formula & space group & functional & remark & result \\
\hline
LuB$_2$C$_2$ & No. 127 & HSE06 + SOC & - & undoped conductivity σ divided by scattering time τ at 300 K 630 ×10¹⁸ per Ω m s; undoped conductivity σ divided by scattering time τ at 600 K 630 ×10¹⁸ per Ω m s; undoped conductivity σ divided by scattering time τ at 900 K 630 ×10¹⁸ per Ω m s \\
YTa3N6 & P21/m & r2SCAN + SOC & The undoped crystal's own electrons and holes change the coefficient by 10 μV/K or more up to 10¹⁹ per cm³ at 900 K, and the second set's often at heavier doping and lower temperature too. Those values hang on the gap, and on giving electrons and holes the same relaxation time. r2SCAN usually makes a gap too narrow. HSE06 gives these bands a gap of 1.29 eV & undoped conductivity σ divided by scattering time τ at 600 K 0.0022 ×10¹⁸ per Ω m s; undoped conductivity σ divided by scattering time τ at 900 K 0.056 ×10¹⁸ per Ω m s \\